Calculated properties

r²SCAN with HSE06's shift predicts that a-Al$_2$O$_3$-MgO-SiO$_2$ (33.3 mol% MgO and 21.7 mol% SiO$_2$, balance Al$_2$O$_3$) (remark: a learned potential made the glass) has a calculated Tauc bandgap E$_g$ of 5.492 eV and a refractive index at a wavelength of 633 nm of 1.641.
HSE06 gives a random alloy of LaCu$_{0.375}$Al$_{0.625}$O$_3$ (R$\bar{3}$c) a calculated band-gap energy of 2.1 eV.
MS2 gives Li5PSe (P4/mmm) a formation energy per atom of -1.0 eV atom⁻¹.
r2SCAN gives monoclinic Ge$_2$O$_5$Sr (C2/c) a Froehlich coupling parameter of the electron polaron of 1.74, a stabilisation energy of the electron polaron of 116 meV, a polaron-renormalized electron effective mass of 0.49 m₀, a Fröhlich coupling constant α for holes of 5.29, a hole-polaron binding energy E$_b$ of 376 meV and an effective LO phonon energy ħω_LO of 65 meV.